Calculated properties

According to PBE+D3(BJ), trigonal Cl1 P1 Zn2 (P3m1, #156) has a cell volume of 88.00 Å³, a number of atoms in the cell of 4 and a volume per atom of 22.00 Å³.
According to r2SCAN meta-GGA, orthorhombic N1 S2 Y1 Zr1 (Fddd, #70) has a cell volume (80 atoms) of 1651 Å³.
According to DFT-LDA, triclinic Al1 Br8 In1 Y2 (P1̄, #2) has a cell volume of 375.5 Å³ and a number of formula units Z of 1.
According to PET-MAD-S 1.6 (machine-learned potential), hcp Sc (P63/mmc) has a cell volume of 50.46 Å³, a number of atoms in the cell of 2 and a volume per atom of 25.23 Å³.
At the rVV10 level, C6H6N2O2Te (P-1) shows a cell volume (34 atoms) of 388.6 Å³ and a volume per atom of 11.43 Å³.
According to HSE06 hybrid DFT, monoclinic Ge1 Hf1 (P2₁/m, #11) has a cell volume (4 atoms) of 72.56 Å³.
At the PET-OMat-S (machine-learned potential) level, orthorhombic Ba1 Ca2 S3 (Immm, #71) shows a cell volume of 335.8 Å³ and a number of atoms in the cell of 12.
At the r2SCAN meta-GGA level, LiNbIr8 (Cm) shows a cell volume (Z = 4) of 570.4 Å³.
At the PET-OMAD-S (machine-learned potential) level, hexagonal Ir1 Mo3 Zr2 (P6₃/mmc, #194) shows a cell volume (Z = 2) of 207.9 Å³.
At the PET-MAD-S 1.6 (machine-learned potential) level, calcite-type ScBO3 (R-3c) shows a cell volume (hexagonal axes) of 300.7 Å³ and a number of formula units Z of 6.
According to r2SCAN meta-GGA, Mn6Ni16As7 (Fm-3m) has a cell volume of 1429 Å³ and a number of atoms in the cell of 116.
At the DFT-LDA level, rock-salt cadmium telluride shows a cell volume of 206.9 Å³, a number of formula units Z of 4 and a volume per atom of 25.87 Å³.